HSE06 gives I on Te's site in SnTe (space group Pnma) a transition level above valence band (+1/0) of 0.47 eV and a transition level below conduction band (+1/0) of 0.00 eV.